{"compound": "Ta₄FeGa", "space_group": "P4/mcc", "system": "gap: HSE06", "method": "r2SCAN, with independent particles", "thickness needed to block 193 nm light to OD 3 [nm]": 47, "film refractive index at 193 nm": 2.06, "k_film(193 nm)": 2.24}